Crystal  Symmetry  Case  Theory  Result
CuCdF4  I4/mcm  at 300 K  r2SCAN meta-GGA  cubic force at classical thermal amplitudes (% of harmonic) 21; percent 4-phonon contribution to τ⁻¹ of heat-carrying phonons 12; coherences' conductivity κ_C as a percentage of total lattice thermal conductivity 12
Zn4Mg2Y  Immm, No. 71  -  r2SCAN meta-GGA  bulk modulus B 61 GPa